Simulation summary

Task: estimate the DFT-r2SCAN result for orthorhombic Cu$_{3}$MoS$_{4}$ in Imm2, #44.
Answer: volume of the conventional unit cell 619.6 Å³, number of atoms in the cell 32 and volume per atom 19.36 Å³

Task: estimate the r2SCAN+D3(BJ)-ATM result for monoclinic CdMgS$_{2}$SeSn in Cm, #8.
Answer: volume of the conventional unit cell 517.4 Å³ and number of atoms in the cell 24

Q: What does DFT (LDA) give for YScIn2N4 in P-1?
A: The volume of the conventional unit cell is 198.6 Å³ and the number of atoms in the cell is 16.

Task: estimate the DFT-r2SCAN result for VMoN2 in Pmm2.
Answer: volume of the conventional unit cell (4 atoms) 37.36 Å³ and volume per atom 9.340 Å³